First-principles data

[r2SCAN+U] V6O13 [Fmmm, No. 69]: V 3d contribution to N(E_F) in states per eV per V atom = 0.37, O 2p contribution to N(E_F) in states per eV per O atom = 0.050